DFT results

According to r2SCAN, RhBiSr2O6 in C2/m has a net spin moment of 0.00 μ_B/atom.
At the HSE06 level, a sheet of Ge6SnSe8 in R-3 (1 layer) shows a surface electron affinity of 4.51 eV.
According to r2SCAN, CuHf3C in Cmcm has a D(EF) with spin-orbit interaction of 0.39 per eV per atom and a cohesive energy per atom with spin-orbit coupling (SOC) of 6.47 eV per atom.
According to r2SCAN+rVV10, AsP in C2/m has an interband transition threshold of 1.76 eV, a fraction of incident sunlight absorbed by an opaque specimen of 68 %, a visible light transmission (VLT) through a 10 nm film of 52 %, a hyperbolic bandwidth of 0.00 eV and an average imaginary part of the interband relative permittivity (800–2500 nm) of 0.10.
According to HSE06+D3, a two-dimensional (2D) nanosheet of La2GeI2 in R-3m (thickness 1 layer) has a calculated lowest direct band-gap energy E_dir of 0.842 eV and a directional harmonic mean hole mass ⟨1/mh*⟩⁻¹ of 0.595 m₀.
According to r2SCAN, Rh8Ru2V in C2/m has a resistivity–mean free path product along the worst axis of 10.1 ×10⁻¹⁶ Ω m².
At the r2SCAN+rVV10 level, BiCdSrBaAs in Cmc2_1 shows a Pugh's ratio B/G of 1.74, a compressional wave velocity of 3.26 km s⁻¹, a speed of sound (transverse waves) of 1.86 km s⁻¹, an average speed of sound of 2.07 km s⁻¹, a Debye characteristic temperature of 191 K and a κL,min of 0.37 W m⁻¹ K⁻¹.
According to r2SCAN, NiSr2Ba6 in Fm-3m has an incompressibility K of 9.4 GPa.
At the r2SCAN level, PtBaF in R-3m shows an average volume of barium atoms by Bader partitioning of 25.7 Å^3, an average volume of platinum atoms by Bader partitioning of 25.9 Å^3 and an average volume of fluorine atoms by Bader partitioning of 16.6 Å^3.
At the r2SCAN+U level, Ni2CrO2(BO3) in Pbam shows a net spin moment of 0.00 μ_B/atom.
At the r2SCAN level, LuAl3C3 in P63/mmc shows an enthalpy of formation of -0.47 eV per atom.
According to r2SCAN, Sc2NF3 in R-3m has an atomic volume of 11.4 Å^3/atom.
According to r2SCAN, Ac2TlRb3O6 in C2/m has an energy offset between the first and second valence bands of 0.00 eV.
According to r2SCAN, InPdLa4 in C2/c has an enthalpy of formation of -0.48 eV per atom.
At the r2SCAN level, Zr2Sc2Y in P4/mbm shows a plasma frequency of 2.72 eV, an rms band velocity at the Fermi level of 2.98 ×10⁵ m/s, a ρ0 × λ of 21.1 ×10⁻¹⁶ Ω m², a lowest Drude plasma frequency of 2.41 eV, a plasma frequency along the direction where it is highest of 3.25 eV and a best-axis ρλ of 15.2 ×10⁻¹⁶ Ω m².
At the r2SCAN+SOC level, holes in MgTiRhAl in F-43m (remark: The undoped crystal's own electrons and holes change the coefficient by 10 μV/K or more up to 10¹⁸ per cm³ at 600 K and up to 10¹⁹ at 900 K, and the second set's often at heavier doping and lower temperature too. Those values hang on the gap, and on giving electrons and holes the same relaxation time. HSE06 gives these bands a gap of 1.11 eV) shows a S (300 K, doping 1e+18 cm⁻³) of 767 μV K⁻¹, a S (300 K, doping 1e+19 cm⁻³) of 569 μV K⁻¹, a S (300 K, doping 1e+20 cm⁻³) of 373 μV K⁻¹ and a S (300 K, doping 1e+21 cm⁻³) of 191 μV K⁻¹.
At the r2SCAN level, Pd2Ni2ZrHf2P4 in Pm shows a plasma frequency of 1.12 eV, an rms band velocity at the Fermi level of 2.14 ×10⁵ m/s, a ρ0 × λ of 97.5 ×10⁻¹⁶ Ω m², a lowest Drude plasma frequency of 0.90 eV, a plasma frequency along the direction where it is highest of 1.31 eV and a best-axis ρλ of 81.8 ×10⁻¹⁶ Ω m².
At the r2SCAN level, Ga2Ir2CoCrTi2 in P-4m2 shows a fraction of incident sunlight absorbed by an opaque specimen of 50 %, a visible light transmission (VLT) through a 10 nm film of 19 %, a hyperbolic bandwidth of 0.00 eV and an average imaginary part of the interband relative permittivity (800–2500 nm) of 19.
According to r2SCAN, the (100) surface of IrPdGe2 in Pmn21 (10.9 Å film) has a calculated energy band gap of 0.00 eV.
At the r2SCAN+rVV10 level, Pd5MgP4 in P4/mbm shows a crystallographic density Dx of 7.26 g cm⁻³, an energy relative to competing phases of 87 meV per atom, an atomization energy per atom of 4.32 eV per atom and a D(EF) of 0.22 per eV per atom.
At the r2SCAN+SOC level, TiTl2Ge3O9 in P6_3/m shows a spin-splitting energy ΔE (VB) of 0.00 meV, a k-linear spin-splitting coefficient of the valence band of 0.00 eV Å, a spin-splitting energy ΔE (CB) of 0.00 meV and a conduction-band spin-splitting coefficient α of 0.00 eV Å.
According to r2SCAN, Zn15Au2Ba2 in R-3m has a barium 5d density of states at the Fermi energy per eV per barium atom of 1.00, a gold 5d density of states at the Fermi energy per eV per gold atom of 0.072 and a zinc 3d density of states at the Fermi energy per eV per zinc atom of 0.008.
According to r2SCAN, InZnZr2 in P4/mmm has an imaginary part of the interband dielectric function at 0.5 eV of 53, an imaginary part of the interband dielectric function at 0.75 eV of 43, an imaginary part of the interband dielectric function at 1 eV of 37, an imaginary part of the interband dielectric function at 1.25 eV of 25, an imaginary part of the interband dielectric function at 1.5 eV of 19 and an imaginary part of the interband dielectric function at 2 eV of 14.
At the r2SCAN level, RhInCa2O6 in P2_1/c shows a Pugh's ratio B/G of 2.30, a compressional wave velocity of 6.79 km s⁻¹, a speed of sound (transverse waves) of 3.56 km s⁻¹, an average speed of sound of 3.98 km s⁻¹, a Debye characteristic temperature of 516 K and a κL,min of 1.5 W m⁻¹ K⁻¹.
At the r2SCAN+U level, NiCu2SiO5 in C2/m shows an IR intensity of the strongest mode of 863 km/mol per formula unit, a volume-normalised total infrared band strength of 50.34 km/mol per Å³, a fraction of the total IR intensity in the strongest line of 17 % and a maximum zone-center phonon frequency without the nonanalytic correction of 970 1/cm.
According to r2SCAN+U, Mn5Fe4O12 in P-1 has an electron effective mass m* of 6.00 m₀.
At the r2SCAN level, AmCs4F10 in C2/m shows an atomic volume of 22.7 Å^3/atom.
According to rev-vdW-DF2, AlIn3Sb3As in Pmm2 (remark: doubtful: it includes the strain energy of another functional's geometry) has an excess enthalpy over a mechanical mixture of Pmm2 In3AlAs4 and Pmm2 In3AlSb4 of 12.80 meV per atom.
At the r2SCAN+rVV10 level, stannite CdAg2GeSe4 shows a percent a-axis strain at 1% volumetric strain of 0.35 and a percentage change in lattice constant c for a volume change of 1% of 0.31.
According to r2SCAN, RhNiTi6 in I4/mmm has a CIELAB lightness L* of 78, a CIELAB red-green coordinate a* of 4, a CIELAB b* of 3 and a C* of 5.
According to r2SCAN+rVV10, LaRh(010) [Cmcm]/Cu3Sn(001) [Pmmn] has an ideal work of separation of 2.28 J/m^2, a smallest cross-interface atomic separation of 2.68 angstrom and an interfacial contact potential of -1.77 eV.
At the r2SCAN with HSE06 band edges level, a Bi(i) center in lisiguangite (PtCuBiS3) (remark: further charges may be stable) shows a number of unpaired electrons in the +3 charge state of 0.00, a number of unpaired electrons in the +1 charge state of 0.00 and a number of unpaired electrons in the 0 charge state of 1.